{"formula": "gold(I) chloride", "sg": "I41/amd", "case": "conduction-band electrons", "xc": "HSE06+SOC", "Seebeck coefficient S at T = 300 K and doping concentration 1e+18 cm⁻³ [μV/K]": -269, "Seebeck coefficient S at T = 300 K and doping concentration 1e+19 cm⁻³ [μV/K]": -104, "Seebeck coefficient S at T = 300 K and doping concentration 1e+20 cm⁻³ [μV/K]": -28}
{"formula": "Rb2Hg2PdBr8", "sg": "C2/m", "case": "conduction-band electrons", "xc": "HSE06+SOC", "Seebeck coefficient S at T = 300 K and doping concentration 1e+18 cm⁻³ [μV/K]": -659, "Seebeck coefficient S at T = 300 K and doping concentration 1e+19 cm⁻³ [μV/K]": -460, "Seebeck coefficient S at T = 300 K and doping concentration 1e+20 cm⁻³ [μV/K]": -261, "Seebeck coefficient S at T = 300 K and doping concentration 1e+21 cm⁻³ [μV/K]": -61}
{"formula": "InPS4", "sg": "I-4", "case": "holes", "xc": "r2SCAN+SOC", "Seebeck coefficient S at T = 300 K and doping concentration 1e+18 cm⁻³ [μV/K]": 556, "Seebeck coefficient S at T = 300 K and doping concentration 1e+19 cm⁻³ [μV/K]": 359, "Seebeck coefficient S at T = 300 K and doping concentration 1e+20 cm⁻³ [μV/K]": 176, "Seebeck coefficient S at T = 300 K and doping concentration 1e+21 cm⁻³ [μV/K]": 74}
{"formula": "Sr6SeS5", "sg": "C2/m", "case": "holes", "xc": "HSE06+SOC", "Seebeck coefficient S at T = 300 K and doping concentration 1e+18 cm⁻³ [μV/K]": 526, "Seebeck coefficient S at T = 300 K and doping concentration 1e+19 cm⁻³ [μV/K]": 329, "Seebeck coefficient S at T = 300 K and doping concentration 1e+20 cm⁻³ [μV/K]": 151, "Seebeck coefficient S at T = 300 K and doping concentration 1e+21 cm⁻³ [μV/K]": 58}
{"formula": "Mg2Rh5GaB2", "sg": "P4/mbm", "case": "holes", "xc": "r2SCAN+SOC", "remark": "The undoped crystal's own electrons and holes change the coefficient by 10 μV/K or more up to 10²¹ per cm³ at 300 K, up to 10²¹ at 600 K and up to 10²¹ at 900 K, and the second set's often at heavier doping and lower temperature too. Those values hang on the overlap, and on giving electrons and holes the same relaxation time. r2SCAN can close a real gap", "Seebeck coefficient S at T = 300 K and doping concentration 1e+18 cm⁻³ [μV/K]": 11, "Seebeck coefficient S at T = 300 K and doping concentration 1e+19 cm⁻³ [μV/K]": 11, "Seebeck coefficient S at T = 300 K and doping concentration 1e+20 cm⁻³ [μV/K]": 11, "Seebeck coefficient S at T = 300 K and doping concentration 1e+21 cm⁻³ [μV/K]": 10}
{"formula": "Ba3CaGe2", "sg": "Ibam", "case": "conduction-band electrons", "xc": "r2SCAN+SOC", "remark": "The undoped crystal's own electrons and holes change the coefficient by 10 μV/K or more up to 10¹⁸ per cm³ at 300 K, up to 10¹⁹ at 600 K and up to 10²⁰ at 900 K, and the second set's often at heavier doping and lower temperature too. Those values hang on the gap, and on giving electrons and holes the same relaxation time. r2SCAN usually makes a gap too narrow. HSE06 gives these bands a gap of 0.33 eV", "Seebeck coefficient S at T = 300 K and doping concentration 1e+18 cm⁻³ [μV/K]": -288, "Seebeck coefficient S at T = 300 K and doping concentration 1e+19 cm⁻³ [μV/K]": -143, "Seebeck coefficient S at T = 300 K and doping concentration 1e+20 cm⁻³ [μV/K]": -49}
{"formula": "Ba3CaSb2O9", "sg": "C2/c", "case": "electrons", "xc": "r2SCAN+SOC", "Seebeck coefficient S at T = 300 K and doping concentration 1e+18 cm⁻³ [μV/K]": -394, "Seebeck coefficient S at T = 300 K and doping concentration 1e+19 cm⁻³ [μV/K]": -204, "Seebeck coefficient S at T = 300 K and doping concentration 1e+20 cm⁻³ [μV/K]": -67}
{"formula": "BaTiSi3O9", "sg": "P-6c2", "case": "holes", "xc": "HSE06+SOC", "Seebeck coefficient S at T = 300 K and doping concentration 1e+18 cm⁻³ [μV/K]": 693, "Seebeck coefficient S at T = 300 K and doping concentration 1e+19 cm⁻³ [μV/K]": 495, "Seebeck coefficient S at T = 300 K and doping concentration 1e+20 cm⁻³ [μV/K]": 296, "Seebeck coefficient S at T = 300 K and doping concentration 1e+21 cm⁻³ [μV/K]": 106}